Simulation summary

## rhombohedral TlAcTe2 (R3m, no. 160), element: Tl
r²SCAN+rVV10, harmonic results
r2SCAN ratio of the top to the bottom of the first phonon gap (1 if gapless): 1.11
phonon zero-point energy computed with the r2SCAN functional: 13.3 meV per atom
r2SCAN phonon entropy S_ph(298 K): 218.0 J/(mol K)
C_V(298 K) from r2SCAN harmonic phonons: 98.8 J/(mol K)
mean vibration frequency of thallium atoms with the r²SCAN meta-GGA: 40 cm-1
single-axis r.m.s. atomic displacement √⟨u²⟩ of Tl at T = 298 K (r2SCAN with van der Waals correction): 0.167 Å